DFT results

Li6PbZnF12 (R-3)
functional: r2SCAN+rVV10
net magnetic moment μ: 0.00 Bohr magnetons per atom